Calculated properties

SevenNet-0 (machine-learned potential) gives GaAlSbP (Pm) a unit cell volume of 396.9 Å³ and a number of formula units Z of 4. MACE-MPA-0 (machine-learned potential) gives C6Si3Ta2Zr (P3m1) a unit cell volume (Z = 1) of 154.1 Å³.